Within DFT-LDA, V2In3 (C2/m, #12) (remark: doubtful: it includes the strain energy of another functional's geometry) is found to have a formation energy of 0.13 eV/atom.

Cu3Au4Ga (Pmma) was studied in r2SCAN meta-GGA, where its formation energy equals -0.08 eV/atom.

Within r2SCAN+rVV10, BaPb2(BO3)2 (P-3, #147) is found to have a formation energy of -2.30 eV/atom.

SrIr2In5 (Immm, #71) was studied in r2SCAN meta-GGA, where its formation energy equals -0.39 eV/atom.

HfSn3S8 (P2, #3) was studied in WC (remark: doubtful: it includes the strain energy of another functional's geometry), where its formation energy equals -0.58 eV/atom.

Li2CuGaF6 (C2/m, #12) was studied in r2SCAN meta-GGA, where its formation energy equals -2.62 eV/atom.

Be5ZnO6 (P31m, #157) was studied in r2SCAN meta-GGA, where its formation energy equals -2.72 eV/atom.

BiCl3 (bismuth chloride) (Pnma, #62) (no spin) was studied in r2SCAN meta-GGA, where its formation energy equals -1.14 eV/atom. Experiment gives BiCl3 (phase not stated) a formation enthalpy of -379.1 kJ/mol (298 K).

Within r2SCAN meta-GGA, Hf2Mn2Ga (P4/mbm, #127) is found to have a formation energy of -0.17 eV/atom.

SrCuZnF7 (P42/mmc) was studied in r2SCAN meta-GGA, where its formation energy equals -2.64 eV/atom.

scheelite-type SrMoO4 (I41/a) was studied in DFT (PBEsol), where its formation energy equals -2.61 eV/atom. As measured, SrMoO4 (I41/a) has a formation enthalpy of -1559 kJ/mol, or -2.693 eV/atom (tetragonal).

Mg5NiPt6 (Immm, #71) was studied in r2SCAN meta-GGA, where its formation energy equals -0.77 eV/atom.

Within r2SCAN meta-GGA, Cs2BaSrSb2 (Pmma) (2 + 2 superlattice) is found to have a formation energy of -0.99 eV/atom.

Within HSE06 hybrid DFT, SnGe3Si6 (Imm2, #44) is found to have a formation energy of 0.05 eV/atom.

rock-salt BaTe (Fm-3m) was studied in B3LYP, where its formation energy equals -2.15 eV/atom. Measurements on it find a formation enthalpy of -266 kJ/mol (NaCl type (B1), 298 K).

Within r2SCAN+U, VO (vanadium monoxide) (C2/m, #12) is found to have a formation energy of -2.00 eV/atom. When VO (cubic, Fm-3m) is measured, the formation enthalpy is -432 kJ/mol.

Sr5SiO4Br6 (C2/c, #15) was studied in r2SCAN meta-GGA, where its formation energy equals -2.81 eV/atom.

Ba2B10O17 (P-1, #2) was studied in BEEF-vdW, where its formation energy equals -2.57 eV/atom.

GdPoAt (Pmmn, #59) was studied in r2SCAN+rVV10, where its formation energy equals -1.31 eV/atom.

Hf2GeSb3 (P-4m2, #115) was studied in r2SCAN meta-GGA, where its formation energy equals -0.49 eV/atom.

Within r2SCAN meta-GGA, TiCu5 (F-43m) is found to have a formation energy of -0.01 eV/atom.

Within r2SCAN meta-GGA, PtCu12Au3 (P4/mmm) is found to have a formation energy of -0.08 eV/atom.

A random alloy of NixMg1−xTiO3 (x = 0.125) (R-3, #148) was studied in r2SCAN+U, where its formation energy equals -3.15 eV/atom.

LaNiC (P-1) was studied in r2SCAN meta-GGA, where its formation energy equals -0.27 eV/atom.

YbAu3Al7 (R-3c, #167) was studied in r2SCAN meta-GGA, where its formation energy equals -0.52 eV/atom.

Hg3Zn3S4Se2 (P3m1, #156) was studied in DFT (PBEsol), where its formation energy equals -0.43 eV/atom.

LiCe3Pu3S8 (R-3m, #166) was studied in r2SCAN meta-GGA, where its formation energy equals -2.18 eV/atom.

IrCo2Ni (P-6m2, #187) was studied in r2SCAN+rVV10 (remark: doubtful: it includes the strain energy of another functional's geometry), where its formation energy equals 0.05 eV/atom.

Within r2SCAN meta-GGA, LiNi3Fe3O8 (R-3m, #166) is found to have a formation energy of -1.41 eV/atom.

Nb2MoSiGe5 (C2) was studied in HSE06 hybrid DFT, where its formation energy equals -0.34 eV/atom.

ZrAl3-type Pd3Tl (I4/mmm, #139) was studied in r2SCAN meta-GGA, where its formation energy equals -0.25 eV/atom.

Bi2TeO6 (Aea2, #41) was studied in HSE06 hybrid DFT, where its formation energy equals -1.08 eV/atom.